DFT results

When Sc2CuSi in P2_1/m, monoclinic is calculated with r²SCAN, the net magnetic moment is 0.00 μB per formula unit.